Simulation summary

Formula  Space group  Method  Result
NiPd3Si4  P21/m  r2SCAN  average Bader volume of Ni 12.2 Å³; average Bader volume of Pd 16.8 Å³; average Bader volume of Si 12.5 Å³
Ti6In2S  P-62m  r2SCAN  average Bader volume of Ti 13.8 Å³; average Bader volume of In 27.1 Å³; average Bader volume of S 19.1 Å³
Ba2Pd4Ge3As  P-4m2, no. 115  r2SCAN  average Bader volume of Ba 24.4 Å³; average Bader volume of Pd 21.1 Å³; average Bader volume of Ge 19.3 Å³; average Bader volume of As 20.8 Å³
Rb2NaVBr6  Fm-3m, no. 225  r2SCAN+U+rVV10  average Bader volume of Rb 30.1 Å³; average Bader volume of Na 8.7 Å³; average Bader volume of V 10.1 Å³; average Bader volume of Br 38.1 Å³
Ti2Fe2RhPtGa2  P-4m2, no. 115  r2SCAN  average Bader volume of Ti 9.2 Å³; average Bader volume of Fe 13.1 Å³; average Bader volume of Rh 18.5 Å³; average Bader volume of Pt 20.8 Å³; average Bader volume of Ga 12.6 Å³
Y4Rh7Si6  Im-3m  r2SCAN  average Bader volume of Y 13.6 Å³; average Bader volume of Rh 18.9 Å³; average Bader volume of Si 15.9 Å³
NbSiSb  P4/nmm, no. 129  r2SCAN  average Bader volume of Nb 14.8 Å³; average Bader volume of Si 16.5 Å³; average Bader volume of Sb 23.6 Å³
Ca2PtTe4O10Cl2  P-1, no. 2  r2SCAN  average Bader volume of Ca 12.2 Å³; average Bader volume of Pt 19.3 Å³; average Bader volume of Te 19.2 Å³; average Bader volume of Cl 30.7 Å³; average Bader volume of O 14.5 Å³
Mg3PdAg2  P4/mmm, no. 123  r2SCAN  average Bader volume of Mg 6.0 Å³; average Bader volume of Pd 28.0 Å³; average Bader volume of Ag 28.8 Å³
MgPd5Cu2  I4/mmm, no. 139  r2SCAN  average Bader volume of Mg 5.2 Å³; average Bader volume of Pd 16.8 Å³; average Bader volume of Cu 12.2 Å³
Na2ReF6  P42/mnm, no. 136  r2SCAN  average Bader volume of Na 8.2 Å³; average Bader volume of Re 11.8 Å³; average Bader volume of F 16.4 Å³
C9H7BrN2O  P21/c, no. 14  r2SCAN+rVV10  average Bader volume of C 9.6 Å³; average Bader volume of H 6.2 Å³; average Bader volume of O 16.5 Å³; average Bader volume of N 15.9 Å³; average Bader volume of Br 37.9 Å³
ZrHTeBr  R3m, no. 160  r2SCAN+rVV10  average Bader volume of Zr 13.1 Å³; average Bader volume of H 6.2 Å³; average Bader volume of Te 35.1 Å³; average Bader volume of Br 30.4 Å³
K2PbThS4  P2/m, no. 10  r2SCAN+rVV10  average Bader volume of K 21.3 Å³; average Bader volume of Pb 25.0 Å³; average Bader volume of Th 21.3 Å³; average Bader volume of S 34.0 Å³
PaHICl  R3m, no. 160  r2SCAN+rVV10  average Bader volume of Pa 20.7 Å³; average Bader volume of H 6.9 Å³; average Bader volume of I 39.0 Å³; average Bader volume of Cl 29.4 Å³
Sr3AgFe2O8  Pmm2, no. 25  r2SCAN+U  average Bader volume of Ag 17.4 Å³; average Bader volume of Sr 15.8 Å³; average Bader volume of Fe 6.9 Å³; average Bader volume of O 12.6 Å³
LaYSc2  Amm2, no. 38  r2SCAN  average Bader volume of La 34.8 Å³; average Bader volume of Y 26.6 Å³; average Bader volume of Sc 29.3 Å³
Tl4Ce3NpS8  R-3m, no. 166  r2SCAN+rVV10  average Bader volume of Tl 30.9 Å³; average Bader volume of Ce 20.4 Å³; average Bader volume of Np 21.2 Å³; average Bader volume of S 30.0 Å³
Hf3ZrN  Immm, no. 71  r2SCAN  average Bader volume of Hf 21.1 Å³; average Bader volume of Zr 17.6 Å³; average Bader volume of N 11.8 Å³
C2H9N4O4P  Cc, no. 9  r2SCAN+rVV10  average Bader volume of C 4.1 Å³; average Bader volume of H 3.2 Å³; average Bader volume of P 3.8 Å³; average Bader volume of O 17.6 Å³; average Bader volume of N 15.4 Å³
LaTaN3  Cm, no. 8  r2SCAN  average Bader volume of La 18.2 Å³; average Bader volume of Ta 10.6 Å³; average Bader volume of N 13.1 Å³
CaPd2Au3  P6/mmm  r2SCAN  average Bader volume of Ca 14.6 Å³; average Bader volume of Pd 18.9 Å³; average Bader volume of Au 21.6 Å³
Y6Zn5Al  Cmmm, no. 65  r2SCAN  average Bader volume of Y 17.6 Å³; average Bader volume of Zn 27.5 Å³; average Bader volume of Al 30.8 Å³
RbCd2GaO4  I-42m, no. 121  r2SCAN  average Bader volume of Rb 21.2 Å³; average Bader volume of Cd 17.2 Å³; average Bader volume of Ga 8.9 Å³; average Bader volume of O 14.7 Å³